{"compound": "In3GaSb4", "space_group": "I-42m", "method": "r²SCAN+rVV10", "max. principal κ_L (300 K, BTE, r2SCAN) [W m⁻¹ K⁻¹]": 11.94}
{"compound": "At1 F1 K2", "space_group": "P4/nmm", "method": "r²SCAN+rVV10", "energy above the convex hull [meV/atom]": 2, "ρ_calc [g/cc]": 4.06, "formation energy E_f calculated with spin–orbit coupling (SOC) [eV per atom]": -2.167}
{"compound": "Na2LiRhCl6", "space_group": "R3", "system": "-0.8% uniaxial strain along [0001]", "method": "r2SCAN", "remark": "without LO-TO splitting", "maximum zone-center phonon frequency (no LO-TO splitting) [cm⁻¹]": 322}
{"compound": "Ir1 La6 Pd3", "space_group": "P2_1/c", "method": "r2SCAN", "free-carrier plasma frequency [eV]": 1.62, "RMS Fermi velocity [×10⁵ m/s]": 1.89, "product of electrical resistivity ρ and carrier mean free path λ [×10⁻¹⁶ Ω m²]": 38.7, "minimum plasma energy ħω_p [eV]": 1.56, "Drude plasma energy (maximum over directions) [eV]": 1.69, "ρλ product along the best axis [×10⁻¹⁶ Ω m²]": 36.3}